Calculated properties

ZrLaBa2O6 (C2/m, #12) by r2SCAN+SOC → conventional cell volume 335.7 Å³, number of formula units Z 2